When a slab model of the (10-10) surface of KCoCl3 (about 12 Å thick, orientation given in the ordered crystal's axes, with cesium in place of the outermost potassium) is calculated with GGA-PBEsol, the density of states within about 0.2 eV of the Fermi energy is 0.848 states/eV per atom, the spin polarization around the Fermi energy is -94.67 % and the maximum site-projected spin moment is 2.449 μ_B.
We ran rSCAN on Ti4Mn3Rh (P4/mmm, no. 123) (-4.5% uniaxial deformation along [110]) and found that its density of states within about 0.2 eV of the Fermi energy is 0.781 states/eV per atom, its elastic strain energy is 16.11 meV/atom and its σ (uniaxial, tension positive) is -8.522 GPa.
We ran HSE06 on BaCu4As2 (R-3m, no. 166) ((0001) in-plane biaxial strain of -0.8%) and found that its density of states within about 0.2 eV of the Fermi energy is 0.141 states/eV per atom.
When YCu3Ge (P4mm, no. 99) is calculated with HSE06, the density of states within about 0.2 eV of the Fermi energy is 0.328 states/eV per atom.
When ordered Ba2Zn0.5Cd0.5 (Cmmm, no. 65) ((001) in-plane biaxial strain of -3%) is calculated with optB86b-vdW, the density of states within about 0.2 eV of the Fermi energy is 1.071 states/eV per atom.
We ran r2SCAN+SOC on Ag2Cu3Ge (R-3m, no. 166) and found that its density of states within about 0.2 eV of the Fermi energy is 0.298 states/eV per atom.
We ran AM05 on TiRu4Ge3 (Pmmm, no. 47) and found that its density of states within about 0.2 eV of the Fermi energy is 0.210 states/eV per atom.
We ran WC on a slab model of the (0001) surface of Ti3Mo2 (~9 Å slab cut parallel to the {111} planes of the cubic parent structure) and found that its density of states within about 0.2 eV of the Fermi energy is 1.285 states/eV per atom.
We ran r²SCAN on TiCoNiZn (F-43m, no. 216) and found that its density of states within about 0.2 eV of the Fermi energy is 0.844 states/eV per atom and its ⟨vF⟩ is 2.821 10⁵ m/s.
When Ta5Al (Cmmm, no. 65) is calculated with GGA-PBEsol, the density of states within about 0.2 eV of the Fermi energy is 0.924 states/eV per atom, the GH is 63.10 GPa, the VRH-averaged elastic modulus E is 170.6 GPa, the polycrystalline Poisson's ratio ν (Hill average) is 0.352, the longitudinal acoustic velocity (polycrystalline average) is 4.305 km/s and the transverse sound velocity vt of the polycrystalline aggregate is 2.058 km/s.
We ran BEEF-vdW on RbCd5 (P6/mmm, no. 191) (lattice parameters set to RbAu5 values) and found that its density of states within about 0.2 eV of the Fermi energy is 0.432 states/eV per atom.
When VMnAl (I4mm, no. 107) is calculated with HISS, the density of states within about 0.2 eV of the Fermi energy is 0.514 states/eV per atom, the ⟨vF⟩ is 4.541 10⁵ m/s, the GH is 140.8 GPa, the VRH-averaged elastic modulus E is 341.7 GPa, the single-crystal elastic constant C11 is 393.1 GPa and the single-crystal elastic constant C12 is 128.9 GPa.
We ran LDA on Ti2NiAu (P4mm, no. 99) and found that its density of states within about 0.2 eV of the Fermi energy is 0.733 states/eV per atom and its ⟨vF⟩ is 2.995 10⁵ m/s.
We ran HSE06 on Zr4TiN5 (R-3m) and found that its density of states within about 0.2 eV of the Fermi energy is 0.289 states/eV per atom.
We ran r²SCAN on a slab model of the (110) surface of Au2AgZn (approx. thickness 10 Å, Cu instead of the outermost Ag) (remark: doubtful) and found that its density of states within about 0.2 eV of the Fermi energy is 0.213 states/eV per atom.
When Pd5SnAs2 (Immm) is calculated with r2SCAN+rVV10, the density of states within about 0.2 eV of the Fermi energy is 0.471 states/eV per atom.
When Y3Ni4Zn2 (C2/m, no. 12) (lattice parameters set to Sc3Ni4Zn2 values) is calculated with GGA-PBEsol, the density of states within about 0.2 eV of the Fermi energy is 0.472 states/eV per atom.
When Pb2RuTaO6 (P4/mmm) (+2% biaxial strain in the (110) plane) is calculated with AM05, the density of states within about 0.2 eV of the Fermi energy is 0.352 states/eV per atom, the spin polarization around the Fermi energy is -24.09 % and the maximum site-projected spin moment is 0.577 μ_B.
We ran OFR2 on Co2NiSi2 (P3m1, no. 156) and found that its density of states within about 0.2 eV of the Fermi energy is 0.757 states/eV per atom, its spin polarization around the Fermi energy is -40.57 % and its maximum site-projected spin moment is 1.650 μ_B.
When Ti4TaV3Mn2 (Amm2) (+1% uniaxial strain along [100]) is calculated with r²SCAN, the density of states within about 0.2 eV of the Fermi energy is 1.251 states/eV per atom, the elastic strain energy is 0.758 meV/atom and the σ (uniaxial, tension positive) is 1.616 GPa.
When Sr2Zn4Ga3Sn (P-4m2, no. 115) (at a pressure of 4 GPa) is calculated with MN15-L, the density of states within about 0.2 eV of the Fermi energy is 0.327 states/eV per atom.
When Hf2W3CN4 (P3m1) is calculated with r2SCAN+rVV10, the density of states within about 0.2 eV of the Fermi energy is 0.346 states/eV per atom.
We ran GGA-PBEsol on the (110) surface of VAgAl2 (P4/mmm) (9.7 Å film) and found that its density of states within about 0.2 eV of the Fermi energy is 0.432 states/eV per atom.
When Sc4CS3 (I4/mmm, no. 139) is calculated with HSE06, the density of states within about 0.2 eV of the Fermi energy is 0.276 states/eV per atom.
We ran GGA-PBEsol on MgYCu4 (F-43m, no. 216) and found that its density of states within about 0.2 eV of the Fermi energy is 0.457 states/eV per atom, its Drude plasma energy ħω_p averaged over directions is 4.595 eV and its ⟨ρλ⟩ (orientational average) is 12.77 10⁻¹⁶ Ω m².
We ran HSE06 on AgCu8 (I4/mmm, no. 139) (+2.4% equibiaxial strain in (001), other strain components zero) (remark: doubtful: the k-mesh, or the interpolation on it, may be too coarse) and found that its density of states within about 0.2 eV of the Fermi energy is 0.243 states/eV per atom.
We ran r²SCAN on Pd2NiSn4 (C2/m, no. 12) and found that its density of states within about 0.2 eV of the Fermi energy is 0.377 states/eV per atom.
When Fe4Co4PtNi (Amm2) is calculated with WC, the density of states within about 0.2 eV of the Fermi energy is 1.128 states/eV per atom, the spin polarization around the Fermi energy is -31.09 % and the maximum site-projected spin moment is 2.639 μ_B.
When Tl2AlGaS4 (I-42m, no. 121) is calculated with r2SCAN+SOC, the density of states within about 0.2 eV of the Fermi energy is 0.096 states/eV per atom.
When Ba2PtNiO6 (Fm-3m, no. 225) is calculated with PBEsol+SOC, the density of states within about 0.2 eV of the Fermi energy is 0.789 states/eV per atom, the maximum site-projected spin moment is 1.575 μ_B and the maximum absolute local orbital moment is 0.151 μ_B.
When Ga4AlN2P3 (R3m) is calculated with GGA-PBEsol, the density of states within about 0.2 eV of the Fermi energy is 0.068 states/eV per atom.
When a slab model of the (001) surface of Pd2Au4In3 (about 8 Å thick, orientation given in the ordered crystal's axes, with silver in place of the outermost indium) is calculated with r²SCAN, the density of states within about 0.2 eV of the Fermi energy is 0.353 states/eV per atom.